Calculated properties

When hole transport in monoclinic ordered Zr0.5Ti0.5Se2 (P2/m) is calculated with HSE06 + spin-orbit coupling, the Seebeck coefficient at 600 K and a carrier concentration of 1e+18 cm⁻³ is 135 μV K⁻¹, the Seebeck coefficient at 600 K and a carrier concentration of 1e+19 cm⁻³ is 249 μV K⁻¹, the Seebeck coefficient at 600 K and a carrier concentration of 1e+20 cm⁻³ is 152 μV K⁻¹ and the Seebeck coefficient at 600 K and a carrier concentration of 1e+21 cm⁻³ is 51 μV K⁻¹. We ran r2SCAN on cubic FeOs intermetallic (Pm-3m) and found that its magnetic moment is 0.00 μB/atom. We ran HSE06 on orthorhombic Sc2Se3 (scandium selenide) (Immm) and found that its calculated minimum direct band gap is 2.17 eV and its calculated band gap with SOC is 1.35 eV. In the lab, Sc2Se3 (Fddd) shows a band gap of 2.13 eV. We ran r2SCAN on monoclinic V4Cr2Si3C3 (C2/c) and found that its per-atom electron population of the occupied C(2p) states is 3.2 and its C 2p-band center vs. EF (occupied states) is -4.83 eV. We ran r2SCAN on a neutral Sr monovacancy (V_Sr) in trigonal Sr2Mg6Zn3 intermetallic (P31m) (periodic cell with 33 atoms) and found that its average outward movement of the atoms coordinating the defect site is 0.001 angstrom and its greatest distance moved by any host atom is 0.294 angstrom. When Ibam Ba2ZnSb2(010) on I4/mmm Rb2CaH4(001) is calculated with r2SCAN+rVV10, the work of separation is 0.28 J/m2, the shortest distance across the interface is 2.94 angstrom and the dipole potential step across the interface is 0.86 eV. We ran r2SCAN+rVV10 with HSE06 band edges on the TiW(100) [bcc (100)]/Sr4As2O(001) interface (remark: this method failed a lab check: a barrier's change between two metals on one substrate) and found that its electron injection barrier is -0.03 eV and its hole injection barrier is 1.78 eV. We ran r2SCAN on ZrInAl2 (P4/mmm) and found that its N(EF) is 0.51 per eV per atom. We ran r2SCAN+rVV10 on KPuS2 (R-3m) and found that its mean atoms-in-molecules (AIM) charge on K is 0.80 e, its mean atoms-in-molecules (AIM) charge on Pu is 1.82 e and its mean atoms-in-molecules (AIM) charge on S is -1.31 e. We ran r2SCAN+U on CaMnFeF6 (P42nm) and found that its depth of the opposite-spin VBM below the overall VBM is 2.05 eV and its opposite-spin conduction band edge above the CBM is 0.15 eV. We ran r2SCAN + spin-orbit coupling on holes in Ag3NbS4 (P-43m) and found that its max. power factor/τ (Seebeck magnitude ≥ 100 μV/K, T = 300 K) is 16 ×10¹⁰ W/(m K² s). When monoclinic BeSnAsP (Cc) (absolute temperature 300 K) is calculated with r2SCAN, the a-axis lattice thermal conductivity of a single 100 nm grain is 8.0 W/(m K), the b-axis κph within one 100 nm crystallite is 7.3 W/(m K) and the phonon thermal conductivity in the c direction inside one 100 nm grain is 7.9 W/(m K). When monoclinic AcBeZrN3 (actinium beryllium zirconium nitride) (P21/m) is calculated with r2SCAN, the per-atom electron population of the occupied Ac(6d) states is 1.3, the occupied Ac 6d band centre relative to the VBM is -2.61 eV, the per-atom electron population of the occupied Ac(5f) states is 0.4, the occupied Ac 5f band centre relative to the VBM is -1.93 eV, the per-atom electron population of the occupied Zr(4d) states is 2.0 and the occupied Zr 4d band centre relative to the VBM is -2.74 eV. When tetragonal La2YO2 (lanthanum yttrium oxide) (I4/mmm) is calculated with PET-OMat-S (machine-learned potential), the minimum optical phonon frequency ω_min at the Γ point (imaginary modes negative) is 57.82 cm^-1. When hexagonal DyZnGa intermetallic (P-6m2) is calculated with r2SCAN, the atomic volume is 19.7 A^3/atom. When MgCdHg2Se4 (P3m1) (P3m1 order with 10% unlike pairs) is calculated with r2SCAN, the energy relative to the P3m1 ordering with 20% unlike pairs is -0.882 meV/atom. When CrHfNSe2 (P21/m) is calculated with r2SCAN+rVV10, the magnetic moment is 0.00 μB/atom. We ran PBEsol+DMFT at 600 K on monoclinic CuV8O20 (copper vanadium oxide) (P2/m) (double counting: following, bands: pbesol, kelvin: 600) and found that its magnetic-ion share of the DMFT DOS at the gap edge where that share is smaller (0 if gapless or if a wide band sets the gap) is 0.00 %. When P63/mmc Pm(0001) on P63/mmc InGaO3(0001) is calculated with r2SCAN+rVV10, the shortest distance across the interface is 2.24 angstrom and the dipole potential step across the interface is -0.99 eV. When monoclinic ScMg3Ag intermetallic (C2/m) is calculated with r2SCAN, the ε1 at 633 nm is -7.2 and the ε2 at 633 nm is 17. When tetragonal TiPd4Al5 intermetallic (P4/mmm) (absolute temperature 600 K) is calculated with r2SCAN (remark: metallic, and in good metals electrons carry most of the heat; the lattice part leaves out scattering by electrons, so may be too high), the κL along a is 2.0 W/(m K), the lattice contribution to the b-axis thermal conductivity is 2.0 W/(m K) and the κph ∥ c is 1.3 W/(m K). We ran r2SCAN+rVV10 on hexagonal BN(0001) on top of Te(10-10) and found that its work of separation is 0.258 J/m2, its shortest distance across the interface is 3.49 angstrom and its dipole potential step across the interface is -0.189 eV. We ran r2SCAN on trigonal RbAgSiF6 (P312) (remark: doubtful) and found that its directionally averaged hole effective mass (harmonic mean) is 9.095 mₑ. We ran r2SCAN+U on CsTlPu2Cl8 (P2/m) and found that its first-neighbor distance r(Pu–Cl) is 2.67 angstrom, its first-neighbor distance r(Tl–Cl) is 3.18 angstrom and its first-neighbor distance r(Cs–Cl) is 3.36 angstrom.